{"compound": "tantalum selenide TaSe2", "space_group": "P21/c, #14", "method": "r2SCAN meta-GGA", "unit cell volume (Z = 4) [Å³]": 276.2}
{"compound": "CoPtNi2Al2", "space_group": "P4mm", "method": "DFT (PBEsol)", "unit cell volume [Å³]": 71.95, "number of atoms in the cell": 6}